When barium magnesium selenide (Ba2MgSe3) [Pnma] is calculated with r2SCAN+rVV10, the electron effective mass is 0.47 m0.